* rhombohedral Y2CH (R-3m), gap: HSE06, wavelength: 365, period: 100, width: 30, height: 150: PBEsol, with independent particles film's refractive index n at 365 nm 2.46, film's extinction coefficient k at 365 nm 1.88
* tetragonal Ga4Sb3As (I-42m), gap: own, wavelength: 365, period: 100, width: 30, height: 150: r2SCAN, with independent particles film's refractive index n at 365 nm 4.06, film's extinction coefficient k at 365 nm 2.02
* tetragonal Ag2HgSnTe4 (I-4), gap: own, wavelength: 365, period: 100, width: 30, height: 150: r2SCAN, with independent particles film's refractive index n at 365 nm 2.88, film's extinction coefficient k at 365 nm 1.43